Calculated properties

## Li2CrO3 (lithium chromium oxide) (space group C2/c)
harmonic phonons (r2SCAN+U, with PBEsol+U's Born charges) results
r2SCAN+U top-to-bottom frequency ratio of the first phonon gap (1 if gapless): 1
vibrational zero-point energy at the r2SCAN+U level: 76.1 meV/atom
vibrational entropy at 298 K (r2SCAN+U): 85.2 J/(mol K)
C_V at 298 K (harmonic, r²SCAN+U): 108.0 J/(mol K)

## β-V2O5 (space group P21/m)
r2SCAN+U+rVV10, harmonic results
r2SCAN+U top-to-bottom frequency ratio of the first phonon gap (1 if gapless): 1.09
vibrational zero-point energy at the r2SCAN+U level: 79.1 meV/atom
vibrational entropy at 298 K (r2SCAN+U): 117.6 J/(mol K)
experiment: V2O5 (Pmmn): standard entropy = 131 J/(mol K) (298 K)

## Fe2W2MoO12 (iron tungsten molybdenum oxide) (space group Pbcn)
harmonic phonons (r2SCAN+U, with PBEsol+U's Born charges) results
r2SCAN+U top-to-bottom frequency ratio of the first phonon gap (1 if gapless): 1.92
vibrational zero-point energy at the r2SCAN+U level: 71.5 meV/atom
vibrational entropy at 298 K (r2SCAN+U): 376 J/(mol K)
C_V at 298 K (harmonic, r²SCAN+U): 314 J/(mol K)

## double perovskite barium manganese tungstate (Ba2MnWO6)
harmonic phonons (r2SCAN+U, with PBEsol+U's Born charges) results
r2SCAN+U top-to-bottom frequency ratio of the first phonon gap (1 if gapless): 1.04
vibrational zero-point energy at the r2SCAN+U level: 54.5 meV/atom
vibrational entropy at 298 K (r2SCAN+U): 250 J/(mol K)
C_V at 298 K (harmonic, r²SCAN+U): 205 J/(mol K)
octahedral rotation mode frequency from r2SCAN+U (negative values denote imaginary modes): 88 cm-1